Calculated properties

We ran r2SCAN on Ag8Al7Sn (C2/m, #12) (closely spaced impurity pair) and found that its shortest Sn–Sn distance is 3.020 Å.